Calculated properties

Ni (No. 225) / EAM (force field) / unit cell volume (4 atoms): 43.60 Å³
Ba2BiInS5 (Cmc21) / revPBE+D3 / unit cell volume: 956.2 Å³ / number of formula units Z: 4
WMoSe2S2 (No. 1) / r2SCAN+rVV10 / volume of the unit cell: 233.0 Å³ / number of formula units Z: 2
Hf2Ta2AlC3 (P63/mmc) / r²SCAN / unit cell volume (16 atoms): 215.0 Å³
Ir2ZnGe (No. 123) / GGA-PBEsol / unit cell volume (Z = 1): 54.90 Å³ / volume per atom: 13.73 Å³
Ba2VCrO6 (No. 123) / CHGNet 0.3.0 (machine-learned potential) / unit-cell volume (10 atoms): 129.1 Å³ / volume per atom: 12.91 Å³
Zn3CdSe4O12 (No. 2) / SevenNet-0 (machine-learned potential) / unit cell volume: 252.7 Å³ / number of atoms in the cell: 20 / volume per atom: 12.63 Å³
MnP-type NiSi (No. 62) / LDA / volume of the conventional unit cell (Z = 4): 91.71 Å³ / volume per atom: 11.46 Å³
C12H12Br2CuN2O3 (No. 2) / r2SCAN+rVV10 / unit cell volume (64 atoms): 643.8 Å³
Sc2Pt3Al (No. 166) / r²SCAN / unit cell volume (hexagonal axes): 304.1 Å³ / number of atoms in the cell: 18
RbTaOI3Br (No. 1) / HSE06+D3(BJ) / cell volume (7 atoms): 214.9 Å³
SrAlOsO5 (No. 15) / r²SCAN / volume of the unit cell (32 atoms): 408.6 Å³
VC (No. 194) / BLYP / cell volume V (Z = 2): 43.84 Å³
SmMn2O5 mullite / r2SCAN+U / conventional cell volume (32 atoms): 363.2 Å³ / volume per atom: 11.35 Å³
Cd5S2Te3 (Imm2) / PET-MAD-S 1.6 (machine-learned potential) / cell volume: 617.4 Å³ / number of formula units Z: 2
NaCl-type UBi / GGA-PBEsol / unit cell volume (Z = 4): 243.2 Å³
La2AlRu3 (No. 166) / PET-OMat-S (machine-learned potential) / volume of the conventional unit cell (hexagonal axes): 346.6 Å³ / number of formula units Z: 3 / volume per atom: 19.26 Å³
SrAl2Sb2O7 (R32) / r²SCAN / volume of the conventional unit cell (hexagonal axes): 581.0 Å³ / number of atoms in the cell: 36
YbIF (No. 189) / r2SCAN+rVV10 / unit-cell volume: 293.3 Å³ / number of atoms in the cell: 9
rock-salt ThN (Fm-3m) / r²SCAN / unit cell volume: 138.1 Å³ / number of formula units Z: 4 / volume per atom: 17.27 Å³
CaLa5In2 (I4/mmm) / GGA-PBEsol / volume of the conventional unit cell: 492.8 Å³ / number of formula units Z: 2
α-Cd3P2 / HSE06+D3 / conventional cell volume: 910.4 Å³ / number of atoms in the cell: 40 / volume per atom: 22.76 Å³
AgAlO2 (No. 156) / HSE / conventional cell volume: 42.82 Å³ / number of atoms in the cell: 4 / volume per atom: 10.70 Å³
YC (No. 63) / GGA-PBEsol / cell volume V (8 atoms): 125.0 Å³